Computed values

Task: estimate the r²SCAN+rVV10 result for In2SeS5 (P1).
Answer: depth of the self-trapped hole's level 1.59 eV and hole self-trapping energy 0.57 eV